Calculated properties

With r2SCAN, we obtain for quadruple perovskite Ru4Cu3NdO12 a Weiss constant θ without 4f-electron moments of 236 K.